## Ti6ON2 (Pnnm)
DFT-r2SCAN results
net magnetic moment μ: 0.00 μB per atom